Calculated properties

crystal, symmetry, method, result, measured
HoSBr, Pmmn, r2SCAN+rVV10, D_calc 5.37 g/cm³; signed distance to the hull of all other phases (positive above) -7 meV atom⁻¹, "density = 5.28 g/cm³ (FeOCl type, X-ray density)"
KNiSnO4 (potassium nickel tin oxide), "P2, no. 3", r²SCAN, D_calc 4.57 g/cm³; signed distance to the hull of all other phases (positive above) 22 meV atom⁻¹; atomization energy per atom 4.46 eV atom⁻¹, -
Ba2MgGa3 intermetallic, "Cm, no. 8", r²SCAN, D_calc 5.08 g/cm³; signed distance to the hull of all other phases (positive above) 56 meV atom⁻¹; atomization energy per atom 2.80 eV atom⁻¹; total density of states (TDOS) at EF 0.55 per eV per atom, -
RbAuI3 (rubidium gold iodide), "I4/mmm, no. 139", r2SCAN+rVV10, D_calc 5.55 g/cm³; signed distance to the hull of all other phases (positive above) 10 meV atom⁻¹; atomization energy per atom 2.55 eV atom⁻¹, -
N3 P1 Th3, "P63mc, no. 186", PBE, D_calc 9.42 g/cm³; signed distance to the hull of all other phases (positive above) -26 meV atom⁻¹; atomization energy per atom 7.03 eV atom⁻¹, -
L12 HfAl3, -, PBEsol, D_calc 6.470 g/cm³; average distance from each atom to its closest neighbor 2.866 Å; lattice parameter along the a axis 4.053 Å; mean Al-site bond distance (CN = 12) 2.866 Å, HfAl3 (I4/mmm): density = 6.31 g/cm³ (X-ray)
Bi1 F2 Mn1 O2, "C2/c, no. 15", r2SCAN+rVV10, D_calc 7.05 g/cm³; signed distance to the hull of all other phases (positive above) 47 meV atom⁻¹; atomization energy per atom 4.48 eV atom⁻¹, -
KVWF6 (potassium vanadium tungsten fluoride), "Cm, no. 8", r2SCAN+U, D_calc 4.58 g/cm³; signed distance to the hull of all other phases (positive above) 99 meV atom⁻¹, -